Bi3Sc9N8 (P-3m1)
functional: DFT-r2SCAN
atomic volume: 14.9 Å³ per atom

Na4FeO3 (Cc)
functional: r2SCAN+U
maximum integrated spin magnetization within an atomic sphere: 3.27 Bohr magnetons
E(best non-AM order) − E(best AM order): -0.5 meV per magnetic atom